r2SCAN+rVV10 predicts that Sn3SeS3 (space group P21/m) has a selenium electric field gradient (Vzz) of 13.2 ×10²¹ V/m² and a Se quadrupolar asymmetry parameter ηQ of 0.79. r2SCAN gives orthorhombic TiMoCo6 (space group Pmm2) a titanium electric field gradient (Vzz) of 0.95 ×10²¹ V/m², a Ti quadrupolar asymmetry parameter ηQ of 0.88, a Ti quadrupolar coupling constant CQ (absolute value) of 5.68 MHz, a highest Ti NQR frequency of 1.11 MHz, a molybdenum electric field gradient (Vzz) of -1.29 ×10²¹ V/m² and a Mo quadrupolar asymmetry parameter ηQ of 0.47. r2SCAN gives hexagonal Ti4GeC2Bi (space group P-6m2) a bismuth electric field gradient (Vzz) of -58.9 ×10²¹ V/m², a Bi quadrupolar asymmetry parameter ηQ of 0.00, a Bi quadrupolar coupling constant CQ (absolute value) of 601 MHz and a highest Bi NQR frequency of 100 MHz. r2SCAN predicts that TiTa5Nb2 (space group I4/mmm) has a niobium electric field gradient (Vzz) of 2.08 ×10²¹ V/m², a Nb quadrupolar asymmetry parameter ηQ of 0.25, a Nb quadrupolar coupling constant CQ (absolute value) of 16.1 MHz and a highest Nb NQR frequency of 2.67 MHz. r2SCAN+rVV10 gives orthorhombic LaZnInSe3 (space group Pnma) a lanthanum electric field gradient (Vzz) of -5.24 ×10²¹ V/m², a La quadrupolar asymmetry parameter ηQ of 0.88, a La quadrupolar coupling constant CQ (absolute value) of 26.1 MHz, a highest La NQR frequency of 5.13 MHz, a zinc electric field gradient (Vzz) of -2.83 ×10²¹ V/m² and a Zn quadrupolar asymmetry parameter ηQ of 0.94. r2SCAN+rVV10 predicts that monoclinic AgCd2GaSe4 (space group Pm) has a silver electric field gradient (Vzz) of 4.79 ×10²¹ V/m², an Ag quadrupolar asymmetry parameter ηQ of 0.57, a gallium electric field gradient (Vzz) of -5.19 ×10²¹ V/m², a Ga quadrupolar asymmetry parameter ηQ of 0.59, a Ga quadrupolar coupling constant CQ (absolute value) of 21.4 MHz and a highest Ga NQR frequency of 11.3 MHz. r2SCAN gives monoclinic W2Ni6Ru (space group C2/m) a tungsten electric field gradient (Vzz) of -3.16 ×10²¹ V/m², a W quadrupolar asymmetry parameter ηQ of 0.52, a ruthenium electric field gradient (Vzz) of -6.21 ×10²¹ V/m², a Ru quadrupolar asymmetry parameter ηQ of 0.07, a Ru quadrupolar coupling constant CQ (absolute value) of 69.0 MHz and a highest Ru NQR frequency of 20.7 MHz. r2SCAN gives orthorhombic Gd(SeO3)Cl (space group Pnma) a gadolinium electric field gradient (Vzz) of -10.8 ×10²¹ V/m², a Gd quadrupolar asymmetry parameter ηQ of 0.50, a Gd quadrupolar coupling constant CQ (absolute value) of 332 MHz, a highest Gd NQR frequency of 173 MHz, a selenium electric field gradient (Vzz) of -35.9 ×10²¹ V/m² and a Se quadrupolar asymmetry parameter ηQ of 0.16. r2SCAN gives orthorhombic Sr2Mg2In3 (space group Cmcm) a magnesium electric field gradient (Vzz) of -0.56 ×10²¹ V/m², a Mg quadrupolar asymmetry parameter ηQ of 0.55, a Mg quadrupolar coupling constant CQ (absolute value) of 2.69 MHz and a highest Mg NQR frequency of 0.765 MHz. r2SCAN predicts that tetragonal Sc5Ru4Ga (space group P4/mmm) has a gallium electric field gradient (Vzz) of -2.71 ×10²¹ V/m², a Ga quadrupolar asymmetry parameter ηQ of 0.00, a Ga quadrupolar coupling constant CQ (absolute value) of 11.2 MHz and a highest Ga NQR frequency of 5.60 MHz. r2SCAN+U gives Pb2TiVO6 (space group I4mm) a lead electric field gradient (Vzz) of -16.1 ×10²¹ V/m², a Pb quadrupolar asymmetry parameter ηQ of 0.36, a titanium electric field gradient (Vzz) of 1.58 ×10²¹ V/m², a Ti quadrupolar asymmetry parameter ηQ of 0.00, a Ti quadrupolar coupling constant CQ (absolute value) of 9.43 MHz and a highest Ti NQR frequency of 2.02 MHz. r2SCAN+rVV10 predicts that triclinic SrHgCl6 (space group P-1) has a strontium electric field gradient (Vzz) of 10.7 ×10²¹ V/m², a Sr quadrupolar asymmetry parameter ηQ of 0.18, a Sr quadrupolar coupling constant CQ (absolute value) of 78.8 MHz and a highest Sr NQR frequency of 13.1 MHz.